DFT results

We ran r²SCAN on orthorhombic Sr3PtGa2 (space group Pnma) and found that its unit cell volume (Z = 4) is 734.4 Å³ and its volume per atom is 30.60 Å³.